* BaBi2O6 (P-31m), F on O's site, in equilibrium with the phases into which the crystal would decompose: r2SCAN with HSE06 band edges defect formation energy at the valence band maximum (q = +1) -1.18 eV
* Co₇La₃Pt₂ (R3̄m, rhombohedral): r2SCAN maximum ρλ over the transport axes 168 ×10⁻¹⁶ Ω m², degree of spin polarization of the current 3 %
* hexagonal WC (P-6m2): PBEsol lattice parameter a 2.899 angstrom, length of lattice vector c 2.827 angstrom [measured: a = 2.906, c = 2.837 Å (X-ray diffraction)]
* As₄S₁₅Sr₉ (R3m, rhombohedral): r2SCAN and r2SCAN+rVV10 max. EO coefficient rij 6.77 pm/V, (n³r)_max 75.9 pm/V, maximum electro-optic figure of merit n³r/ε (ε along the field) 7.63 pm/V
* N₈Na₂TaW₅ (P6̄m2, hexagonal): r2SCAN heat of formation -0.68 eV per atom
* chalcopyrite CuS₂Tl (I4̄2d, tetragonal): r2SCAN optical absorption per unit volume of a small spherical particle in water between 400 and 700 nm 19 μm²/μm³, optical absorption per unit volume of a small spherical particle in water between 700 and 1350 nm 7.0 μm²/μm³
* H₃O₈VY₃ (P2₁/m, monoclinic): r2SCAN+U formation energy relative to the convex hull 0.0 meV/atom, theoretical density 4.59 g/cm3
* SnSiO4 (Pnc2): PBEsol heat of formation -2.13 eV per atom
* La2Au4Zn3Al (P-4m2), (001) surface, ending in La over Au and, on the other side, ending in Zn over 2 Au: r2SCAN surface energy γ̄ (mean of top and bottom surfaces) 1.12 J/m2, directionally averaged mean tensile surface stress f 1.2 N/m
* TaTiV₄ (F4̄3m, cubic): r2SCAN ⟨q_Bader⟩(Ti) 1.21 e, ⟨q_Bader⟩(Ta) -0.15 e, ⟨q_Bader⟩(V) -0.27 e
* Zr6Al2PN (C2/m): r2SCAN V/N 19.0 Å^3/atom
* Mg₆MnS₈ (Fm3̄m, cubic): r2SCAN V/N 18.3 Å^3/atom
* Cl₁₄CsPa (P1, triclinic): r2SCAN+rVV10 cesium electric field gradient (Vzz) -3.50 ×10²¹ V/m², electric field gradient asymmetry η at the cesium nucleus 0.37, magnitude of CQ(Cs) 0.290 MHz, highest pure quadrupole resonance frequency of cesium 0.061 MHz, protactinium electric field gradient (Vzz) 15.8 ×10²¹ V/m², electric field gradient asymmetry η at the protactinium nucleus 0.16
* Kurrol's salt (NaPO3) (P21/c): r2SCAN theoretical density 2.62 g/cm3, E_hull (compound itself excluded from the hull) 10 meV/atom, cohesive energy per atom 4.99 eV per atom [measured: density 2.54 g/cm³ (Kurrol's salt, monoclinic, single crystal, pycnometry or flotation)]
* wurtzite AlSb (P6₃mc, hexagonal), vacant Al site (Va_Al), growth conditions giving the lowest defect formation energy: r2SCAN+rVV10 with HSE06 band edges defect formation energy at the valence band maximum (q = -1) 3.04 eV, defect formation energy at the valence band maximum (q = -2) 3.48 eV, defect formation energy at the valence band maximum (q = -3) 4.52 eV
* Al₂Pd₂Sc (C2/m, monoclinic): r2SCAN free-carrier plasma energy without interband screening 4.08 eV, minimum unscreened plasma energy over polarizations 3.39 eV, lowest plasmon frequency 12.81 eV, αs (opaque sample) 46 %, visible light transmittance of a 10 nm film 28 %, spectral width of the indefinite-permittivity range 0.00 eV
* AlMo₃Ni₃Ti₅ (Cmm2, orthorhombic): MACE-MPA-0 (machine-learned potential) V/N 14.6 Å^3/atom
* Mg₆S₈Zr (Fm3̄m, cubic): r2SCAN Pugh's ratio B/G 1.48, vl 6.71 km s⁻¹, transverse elastic wave velocity vt 4.00 km s⁻¹, average sound speed v_avg 4.43 km s⁻¹, Debye characteristic temperature 494 K, lower limit of lattice thermal conductivity 1.2 W m-1 K-1
* cubic Laves phase Co₂Ti, at 300 kelvin: r2SCAN median free path of the heat carriers 13 nm, median group velocity vg of the heat carriers 2.4 km s⁻¹, τ_median of heat-conducting phonons 6.0 ps
* AsCuO₆Te (P3̄1c, trigonal): r2SCAN+U maximum ρλ over the transport axes 843 ×10⁻¹⁶ Ω m²
* In₅N₂P₃ (Cm, monoclinic), (010)-oriented surface, 5.8-Å-thick slab: r2SCAN+D4 (remark: doubtful: it includes the strain energy of another functional's geometry) surface energy γ 0.96 J/m2
* SrAl2Sb2 (R-3m): HSE06+SOC thermopower S (undoped, T = 300 K) 53 μV/K, thermopower S (undoped, T = 900 K) -36 μV/K
* Co₂MnV (P4/mmm, tetragonal): r2SCAN V/N 11.9 Å^3/atom
* BiSc₅Te₄ (Immm, orthorhombic), neutral Bi antisite on the Sc site (Bi_Sc) (site 2 of 3), 30-atom host supercell, chemical potentials taken from the elemental phases: LDA (remark: doubtful: it includes the strain energy of another functional's geometry) E_form 2.45 eV
* CdZn3S3Se (P3m1): HLE16 effective mass of electrons 0.26 m0
* Al₃La₅Ni₂ (Cmcm, orthorhombic): r2SCAN Ni–Al nearest-neighbor distance 2.45 angstrom, La–Ni nearest-neighbor distance 2.74 angstrom, La–Al nearest-neighbor distance 3.23 angstrom
* MgCoPtSi2 (Amm2), 2 + 2 superlattice: HSE06 calculated electronic band gap 0.00 eV
* Co₂LaSi₄Y (Amm2, orthorhombic): r2SCAN DOS at EF 0.45 per eV per atom
* Si₂Y (Cmmm, orthorhombic): r2SCAN, for the best-conducting or the mean polarisation (remark: above a zero of ε1 at 1.08 eV that is too damped to count) lowest plasmon energy (best-conducting or mean polarization) 16.25 eV
* BW₂ (I4/mcm, tetragonal), pressurized to 3 GPa: r2SCAN+SOC calculated electronic band gap 0.00 eV [measured: BW2 (I4/mcm) at ambient pressure: band gap 0 eV (a metal, no gap)]
* BeCd₂Se₃ (P3m1, trigonal): PBEsol harmonic mean of the directional hole effective masses 0.262 m0, arithmetic mean of the Voigt and Reuss shear moduli 18.70 GPa, modulus of elasticity (Hill average) 50.49 GPa, c11 76.15 GPa, c12 39.73 GPa
* AlCu₂Ga₄InLa₂ (Pmm2, orthorhombic), (100) biaxial strain, ε = +1.5%: r2SCAN near-Fermi-level density of states (DOS, window half-width ≈ 0.2 eV) 0.272 states/eV per atom, strain energy Es 4.752 meV/atom, mean in-plane stress σ∥ (positive = tensile) 2.496 GPa